| Formula | Space group | Theory | Result |
|---|---|---|---|
| NbBi6O8Cl7 | P21/m | r2SCAN+D4 | unit cell volume (44 atoms) 825.9 Å³; volume per atom 18.77 Å³ |
| cubic ZrN | - | RPBE | volume of the conventional unit cell (Z = 4) 97.88 Å³ |
| Ba2MgTeO6 | Fm-3m | CHGNet 0.3.0 (machine-learned potential) | cell volume 559.0 Å³; number of atoms in the cell 40; volume per atom 13.98 Å³ |
| PtCd3 | Pmmm | LDA | unit cell volume (4 atoms) 69.84 Å³ |
| tetragonal SnTiO3 | - | r2SCAN | unit cell volume 66.30 Å³; number of formula units Z 1 |
| GeTeS4 | P1 | r2SCAN+rVV10 | conventional cell volume (72 atoms) 1967 Å³ |
| Cu3La2Si | P63/mmc | PET-MAD-S 1.6 (machine-learned potential) | cell volume 217.7 Å³; number of atoms in the cell 12 |
| VO2F | P21/m | r2SCAN+rVV10 | volume of the conventional unit cell (8 atoms) 94.00 Å³ |
| Al2AuNi2 | P4/mbm | r2SCAN | unit cell volume (10 atoms) 130.8 Å³; volume per atom 13.08 Å³ |
| tetragonal BiOI | - | r2SCAN+D3(BJ) | volume of the conventional unit cell (Z = 2) 147.1 Å³ |
| Al3InN3As | P3m1 | PBEsol | unit-cell volume (8 atoms) 113.9 Å³ |
| AlI3 | P21/c | vdW-DF-cx | volume of the conventional unit cell 645.0 Å³; number of atoms in the cell 16 |